When WMg₃O₆ in P2₁/c (partner: Ag(111), face: (0 0 1)) is calculated with a learned potential, on a structure that it relaxed and DFT didn't, the work of adhesion to Ag(111) from a machine-learning potential (structure relaxed with the potential, not with DFT) is 0.53 J/m², the MLIP wetting ratio with Ag(111) (MLIP-relaxed structure, no DFT relaxation) is 0.22 and the interface energy with Ag(111) from a machine-learned potential (structure relaxed with that potential, not DFT) is 2.07 J/m².